Computed values

| compound | space group | functional | D(EF) [per eV per atom] |
|---|---|---|---|
| Ca2Mn2Ni15 | R-3m | r2SCAN meta-GGA | 0.94 |
| NiIrCu2 | P4mm | r2SCAN meta-GGA | 0.52 |
| LiTa₃B₈ | P6/mmm | r2SCAN meta-GGA | 0.21 |
| SrCo₂Ge₂ | I4/mmm | r2SCAN meta-GGA | 0.29 |
| K₃Li₂AlF₉ | P3̄m1 | r2SCAN meta-GGA | 0.19 |
| Ca₄Zn₃ | R3̄m | r2SCAN meta-GGA | 0.52 |
| Hf2TiAl | P4/mmm | r2SCAN meta-GGA | 0.81 |
| Sc₂RuB₆ | Pbam | r2SCAN meta-GGA | 0.10 |
| Ba₅MgIn₄ | P4/mmm | r2SCAN meta-GGA | 0.76 |
| LaIr₂Ge₄ | Pnma | r2SCAN meta-GGA | 0.27 |
| Sc₂Rh₅Ga | Pbam | r2SCAN meta-GGA | 0.68 |
| MgAgGa | Pmma | r2SCAN meta-GGA | 0.30 |
| Ti₄Ta₂In₃C₃ | C2/c | r2SCAN meta-GGA | 0.43 |
| AgAu₆Zn₃ | P2₁/m | r2SCAN meta-GGA | 0.27 |
| In₅Te | Cm | r2SCAN meta-GGA | 0.41 |
| Y₂Pt₄CuAl₃ | P4̄m2 | r2SCAN meta-GGA | 0.42 |